Computed values

PBEsol+DMFT predicts that Ti3S3Se2Te in R3 has an electronic heat capacity coefficient γ of 5.760 mJ/(mol K²).
PBEsol+DMFT gives orthorhombic Fe2BC3 in No. 42 an electronic heat capacity coefficient γ of 47.670 mJ/(mol K²).
PBEsol+DMFT predicts that tetragonal CuMn4Hf5 in No. 123 has an electronic heat capacity coefficient γ of 44.77 mJ/(mol K²).
PBEsol+DMFT predicts that Ti2FeIr2PdAl2 in P-4m2 has an electronic heat capacity coefficient γ of 15.832 mJ/(mol K²).
PBEsol+DMFT predicts that tetragonal Ga5RuHf in No. 123 has an electronic heat capacity coefficient γ of 6.342 mJ/(mol K²).
PBEsol+DMFT gives Hf2MoVN2 in Pm an electronic heat capacity coefficient γ of 9.564 mJ/(mol K²).
PBEsol+DMFT gives tetragonal MnW2Ti in No. 129 (ε_biax = +1.2% in the (001) plane) an electronic heat capacity coefficient γ of 5.712 mJ/(mol K²).
PBEsol+DMFT gives Nb2ZnC in P63/mmc (+2% biaxial strain in the (10-10) plane) an electronic heat capacity coefficient γ of 2.724 mJ/(mol K²).
PBEsol+DMFT gives tetragonal FeNb2 in No. 139 an electronic heat capacity coefficient γ of 13.116 mJ/(mol K²).
PBEsol+DMFT predicts that the (100) surface of tetragonal Ga2TiZr2 in No. 127 (slab thickness = 7.0 Å) has an electronic heat capacity coefficient γ of 28.530 mJ/(mol K²).
PBEsol+DMFT predicts that Co5Ni3 in Cmmm (+2.25% uniaxial strain along [100]) has an electronic heat capacity coefficient γ of 166.96 mJ/(mol K²).
PBEsol+DMFT gives monoclinic Au3Pd2La2 in No. 12 (ε_biax = +1.5% in the (010) plane) an electronic heat capacity coefficient γ of 6.489 mJ/(mol K²).
PBEsol+DMFT predicts that tetragonal Rh2FeHf3 in No. 123 has an electronic heat capacity coefficient γ of 21.408 mJ/(mol K²).
PBEsol+DMFT gives Ti7Te in Fm-3m an electronic heat capacity coefficient γ of 32.328 mJ/(mol K²).
PBEsol+DMFT predicts that a (101) film of Co2MoTi3 (roughly 9 Å in thickness, a {310} face of the cubic parent, outermost cobalt substituted with rhodium) has an electronic heat capacity coefficient γ of 28.584 mJ/(mol K²).
PBEsol+DMFT gives tetragonal Ru2ZrSiGe in No. 123 ((1,1) superlattice) an electronic heat capacity coefficient γ of 4.750 mJ/(mol K²).